DFT results

Compound & Method & Remark & Result \\
\hline
β-Ba$_2$TiO$_4$(001) on top of tetragonal PtS(110) & r2SCAN+rVV10 & - & work of separation 0.959 J m-2; minimum atom–atom distance between film and substrate 2.12 Å; interface dipole -2.78 eV \\
Pm-3m PrHg(110) on I4/mmm MoSi2(001) & r2SCAN+rVV10 & - & work of separation 2.75 J m-2; minimum atom–atom distance between film and substrate 2.79 Å; contact potential difference Φ(PrHg) − Φ(MoSi$_2$) -1.24 eV \\
cubic Ge(110) on top of tetragonal MgAs$_4$(100) & r2SCAN+rVV10 & - & work of separation 1.10 J m-2; minimum atom–atom distance between film and substrate 2.43 Å \\
orthorhombic Ni$_3$B(001) on top of wurtz-stannite Cu$_2$CdSiSe$_4$(110) & r2SCAN+rVV10 & this method failed a lab check: work of separation & work of separation 1.79 J m-2 \\
I-42d CuGaTe2(110) on I4/mcm RbN3(112) & r2SCAN+rVV10 & - & work of separation 0.373 J m-2; minimum atom–atom distance between film and substrate 2.05 Å; interface dipole 2.32 eV \\
α-Al(111) on top of cubic FeNi$_3$(111) & r2SCAN+rVV10 & - & work of separation 3.74 J m-2; minimum atom–atom distance between film and substrate 2.31 Å; contact potential difference Φ(Al) − Φ(FeNi$_3$) -0.999 eV \\
cubic La(111) on top of face-centered cubic Ag(111) & r2SCAN+rVV10 & - & work of separation 2.24 J m-2; minimum atom–atom distance between film and substrate 2.99 Å; contact potential difference Φ(La) − Φ(Ag) -1.12 eV \\
C2/c LaNbO4(110) on Cmcm CaSO4(001) & r2SCAN+rVV10 & - & work of separation 0.75 J m-2; minimum atom–atom distance between film and substrate 2.37 Å; interface dipole -1.51 eV \\
cubic CdS(110) on top of cubic CsHgF$_3$(110) & r2SCAN+rVV10 & - & work of separation 0.734 J m-2; minimum atom–atom distance between film and substrate 2.16 Å; interface dipole 0.722 eV \\
AgMg(110) on B-ended ScB2(11−21) (aluminium diboride structure) & r2SCAN+rVV10 & - & work of separation 2.74 J m-2; W$_{ad}$ (capped at 2γ_metal) 2.18 J m-2; equilibrium contact angle 0 deg; interface distance d$_{int}$ 1.60 Å \\
rhombohedral Ni$_3$Se$_2$(10$\bar{1}$1) on top of half-Heusler VFeSb(110) & r2SCAN+rVV10 & this method failed a lab check: work of separation & work of separation 1.79 J m-2 \\
Fm-3m NaF(100) on Pca21 HfO2(100) & r2SCAN+rVV10 & - & work of separation 0.853 J m-2; minimum atom–atom distance between film and substrate 2.13 Å; interface dipole -2.63 eV \\
L21 Co$_2$FeAl(110) on top of orthorhombic Sr$_2$Ta$_2$O$_7$(010) & r2SCAN+rVV10 & this method failed a lab check: work of separation & work of separation 0.769 J m-2 \\
Fm-3m CaSe(100) on P3121 Te(10-10) & r2SCAN+rVV10 & - & work of separation 0.32 J m-2; minimum atom–atom distance between film and substrate 3.34 Å; interface dipole -0.35 eV \\
hexagonal Ta$_2$AlC(0001) on top of GaSe(0001) (P6$_3$/mmc) & r2SCAN+rVV10 & this method failed a lab check: work of separation & work of separation 1.50 J m-2 \\
bilayer PtO2 & r2SCAN+rVV10 & - & work of separation 0.422 J m-2; interfacial shear stiffness 48.3 GPa/nm; van der Waals gap (nucleus to nucleus) 2.285 Å \\
monoclinic CoGe(100) on top of fcc Cu(100), fit 2 & r2SCAN+rVV10 & - & work of separation 3.01 J m-2; minimum atom–atom distance between film and substrate 2.37 Å; contact potential difference Φ(CoGe) − Φ(Cu) 0.203 eV \\
tetragonal CuAl$_2$(211) on top of tetragonal TaP(103) & r2SCAN+rVV10 & - & work of separation 2.22 J m-2; minimum atom–atom distance between film and substrate 2.24 Å; contact potential difference Φ(CuAl$_2$) − Φ(TaP) -0.70 eV \\
P63/mmc LaSeF(0001) on P63/mmc WS2(0001) & r2SCAN+rVV10 & - & work of separation 0.206 J m-2; minimum atom–atom distance between film and substrate 2.81 Å; interface dipole 0.0608 eV \\
orthorhombic MoP$_2$(010) on top of rhombohedral KYS$_2$(0001) & r2SCAN+rVV10 & this method failed a lab check: work of separation & work of separation 0.31 J m-2 \\
P42/nmc ZrO2(001) on Pm-3m Ca3BiN(100) & r2SCAN+rVV10 & - & work of separation 1.65 J m-2; minimum atom–atom distance between film and substrate 2.01 Å; interface dipole 2.01 eV \\
monoclinic Sb$_2$AsS$_2$(20$\bar{1}$) on top of trigonal BaMg$_2$As$_2$(0001) & r2SCAN+rVV10 & - & work of separation 0.598 J m-2; minimum atom–atom distance between film and substrate 2.53 Å; interface dipole 0.463 eV \\
bcc Na(100) on top of hexagonal NbN(10$\bar{1}$2) & r2SCAN+rVV10 & - & work of separation 1.72 J m-2; minimum atom–atom distance between film and substrate 2.29 Å; contact potential difference Φ(Na) − Φ(NbN) -1.43 eV \\
trigonal Ag$_2$F(10$\bar{1}$0) on top of orthorhombic FeP$_2$(001) & r2SCAN+rVV10 & this method failed a lab check: work of separation & work of separation 1.90 J m-2 \\